Simulation summary

r²SCAN predicts that YbCmO4 (space group R-3m) has an absolute local spin moment on Yb including SOC of 0.90 Bohr magnetons, a size of the spin moment μ_S per curium atom with spin-orbit interaction included of 5.24 Bohr magnetons, an absolute local spin moment on O including SOC of 0.24 Bohr magnetons and a total spin magnetization with SOC of 3.93 μB per formula unit.

MACE-MPA-0 (machine-learned potential) gives rhombohedral CrCu3Te3Se (space group #160) a formation energy of -0.17 eV/atom.